Computed values

Calculations on Na5MnS4 (Pmmn) with HSE06 yield a calculated band gap of 1.11 eV.
With r²SCAN+rVV10 with HSE06 band edges, we obtain for a Se vacancy in monoclinic InSe (C2/m, monoclinic) a transition level above valence band (+2/0) of 0.55 eV and a transition level below conduction band (+2/0) of 1.03 eV.
Calculations on Mn5Co24 (I-43m, cubic) with r²SCAN yield a states at the Fermi level per eV per atom of its element (Mn 3d) of 0.30 and a states at the Fermi level per eV per atom of its element (Co 3d) of 0.76.
With PET-OMat-S (machine-learned potential), we obtain for AuAg3 (P-6m2) a formation energy of -0.03 eV/atom.
Calculations on Y3MgC3 (Pmma, orthorhombic) with r²SCAN+rVV10 yield an elastic constant (C11) of 126 GPa, an elastic constant (C12) of 33.4 GPa, an elastic constant (C13) of 41.0 GPa, an elastic constant (C22) of 167 GPa, an elastic constant (C23) of 34.6 GPa and an elastic constant (C33) of 140 GPa.
Calculations on Sc4MgRhGa2 (R-3m, rhombohedral) with r²SCAN yield an electrons per atom (filled shells, Ga 4p) of 2.9 and a band centre from the Fermi level (filled shells, Ga 4p) of -2.36 eV.
With PBEsol, we obtain for FeAg2 (Pnma, orthorhombic) a volume of 15.1 Å³/atom.
Calculations on Ca2BiS (R-3m) with r²SCAN+rVV10 yield an absorption of a small sphere in water (400 to 700 nm) of 26 μm²/μm³ and an absorption of a small sphere in water (700 to 1350 nm) of 9.3 μm²/μm³.
With PBEsol, we obtain for Rb3YTeO6 (R-3c) a net magnetic moment of 0.00 μB/atom.
Calculations on IrPt3Rh4 (R-3m, rhombohedral) (at a pressure of 4.5 GPa) with HSE06 yield a volume of 14.0 Å³/atom.
Calculations on a (001) slab of SrGd2O4 (Pnma, orthorhombic) (O-terminated, with O and Sr beneath, from the bulk band edges) with r²SCAN yield a surface electron affinity of 1.48 eV.
Calculations on ScFeAl4 (Pmma, orthorhombic) with r²SCAN yield an elastic constant (C11) of 153 GPa, an elastic constant (C12) of 75.1 GPa, an elastic constant (C13) of 54.1 GPa, an elastic constant (C22) of 162 GPa, an elastic constant (C23) of 68.3 GPa and an elastic constant (C33) of 175 GPa.
Calculations on a (10-10) slab of Co2Al5 (P6_3/mmc, hexagonal) (terminated by half a plane of Al, with Al beneath) with r²SCAN yield an outer atoms move out from slab middle (Al) of -0.02 Å.
With HSE06, we obtain for substitutional Gd on the Pd site in PdGeSeS2 (C2/m, monoclinic) (remark: 4f levels left out) a transition level above valence band (+1/0) of 1.61 eV and a transition level below conduction band (+1/0) of 0.43 eV.
With r²SCAN, we obtain for ScRhSb (F-43m) an interband ε2 (3 eV) of 13 and an interband ε2 (5 eV) of 12.
Calculations on Ca4NAsTe (Cmcm, orthorhombic) with PET-OMAD-S (machine-learned potential) yield a formation energy of -1.31 eV/atom.
With derived from the RPA on the spins' coupling (on r²SCAN+U's orbitals), we obtain for Mn3Si2Se6 (P-31c, trigonal) a lead of the best antiparallel order over parallel spins by the RPA of 26 meV per magnetic atom.
Calculations on a tetragonal Ba3In2O6(001)/SiC(110) (F-43m) stack with r²SCAN+rVV10 yield a work of separation of 1.38 J/m², a shortest distance across of 1.71 Å and an interface dipole of -2.76 eV.
Calculations on TiPt5 (Cmmm, orthorhombic) (using the TiRu5 cell parameters) with r²SCAN+SOC yield a density of states within about 0.2 eV of the Fermi level of 0.674 states/eV per atom.
With r²SCAN, we obtain for PoO2 (Fm-3m, cubic) a mean longitudinal polar phonon of 64 meV.
Calculations on holes in ZrCoP (Pnma, orthorhombic) with HSE06 + spin-orbit coupling yield a highest power factor over relaxation time (300 K) of 7.6 ×10¹⁰ W/(m K² s), a highest power factor over relaxation time (600 K) of 7.9 ×10¹⁰ W/(m K² s) and a highest power factor over relaxation time (900 K) of 4.4 ×10¹⁰ W/(m K² s).
With r²SCAN+rVV10, we obtain for Na3W2O7 (P4_2/mnm, tetragonal) a volume of 12.0 Å³/atom.
Calculations on Rh6SnSb (Fm-3m) with PBEsol + spin-orbit coupling yield a phonon energy below which half of the resistivity at 77 K lies of 16 meV.
With r²SCAN+U, we obtain for Cs4Co3F10 (P-1, triclinic) a rms displacement at 298 K (F, a) of 0.135 Å, a rms displacement at 298 K (F, b) of 0.134 Å and a rms displacement at 298 K (F, c) of 0.152 Å.